formula & symmetry & method & result \\
\hline
MgPt & Pm$\bar{3}$m, no. 221 & DFT-PBEsol & cell volume (Z = 1) 30.70 Å³ \\
Co$_3$Nb$_4$O$_{13}$ & R3m, no. 160 & PBE+U & unit cell volume (hexagonal axes, Z = 3) 916.2 Å³ \\
Ga$_2$NbO$_4$ & Imma, no. 74 & DFT-PBEsol & cell volume V 319.8 Å³; number of formula units Z 4 \\
C$_2$GeSi & P3m1, no. 156 & SevenNet-l3i5 (machine-learned potential) & volume of the conventional unit cell 90.65 Å³; number of formula units Z 2; volume per atom 11.33 Å³ \\
Y2TeO6 & I-42m & rMS-RPBEl & unit cell volume 266.0 Å³; number of formula units Z 2; volume per atom 14.78 Å³ \\
Al$_3$Li$_3$Ni$_4$O$_{10}$ & P2/m, no. 10 & r2SCAN+U & cell volume V (Z = 2) 342.4 Å³; volume per atom 8.560 Å³ \\
Fe3Pd & Immm & EAM (force field) & unit cell volume (Z = 2) 98.34 Å³ \\
C$_4$Li$_3$Ni & Immm, no. 71 & DFT-PBE & cell volume (Z = 2) 164.4 Å³ \\
Ba$_2$CaSSe$_3$Sn & Pm, no. 6 & optB88-vdW & cell volume 252.7 Å³; number of atoms in the cell 8 \\
Al$_3$NbNi$_3$Ti & R3m, no. 160 & PET-OMat-S (machine-learned potential) & unit cell volume (hexagonal axes, Z = 3) 331.2 Å³ \\
La2Ge2Te & R-3m & DFT (LDA) & unit cell volume (hexagonal axes) 400.1 Å³; number of formula units Z 3; volume per atom 26.67 Å³ \\
Cl$_5$FK$_6$ & C2/m, no. 12 & r2SCAN+rVV10 & volume of the unit cell 676.8 Å³; number of atoms in the cell 24 \\
Bi$_2$Te$_3$ & R$\bar{3}$m, no. 166 & PET-MAD-S 1.6+D3(BJ) (machine-learned potential) & cell volume V (hexagonal axes, 15 atoms) 525.1 Å³ \\
InNb$_2$Ta$_2$ & C2/m, no. 12 & DFT-r2SCAN & volume of the unit cell (Z = 2) 187.5 Å³; volume per atom 18.75 Å³ \\
Al$_2$C$_3$Ta & P$\bar{3}$m1, no. 164 & DFT-r2SCAN & volume of the conventional unit cell 61.58 Å³; number of atoms in the cell 6 \\
AlMg & R$\bar{3}$m, no. 166 & DFT-r2SCAN & unit-cell volume (hexagonal axes, 6 atoms) 114.3 Å³ \\
AgTe$_2$Y & P$\bar{3}$m1, no. 164 & DFT-r2SCAN & conventional cell volume 115.7 Å³; number of atoms in the cell 4 \\
HfN$_2$V & P$\bar{6}$m2, no. 187 & MACE-MPA-0 (machine-learned potential) & cell volume 40.69 Å³; number of atoms in the cell 4; volume per atom 10.17 Å³ \\
Mo$_2$Sc$_5$ & I4/mmm, no. 139 & DFT-r2SCAN & unit-cell volume 307.2 Å³; number of formula units Z 2 \\
CH$_4$N$_2$Se & Pmc2$_1$, no. 26 & rVV10 & volume of the unit cell 376.8 Å³; number of atoms in the cell 32 \\
triclinic CuWO4 & P-1 & vdW-DF-cx & volume of the unit cell (12 atoms) 133.0 Å³ \\
Zr2Co12P7 & P-6 & DFT-r2SCAN & volume of the unit cell 239.6 Å³; number of formula units Z 1 \\
KO$_3$V & Pbcm, no. 57 & r2SCAN+rVV10 & unit cell volume (Z = 4) 303.8 Å³ \\
GdMoO$_4$ & P2/c, no. 13 & DFT-PBE & volume of the conventional unit cell (12 atoms) 152.5 Å³; volume per atom 12.71 Å³ \\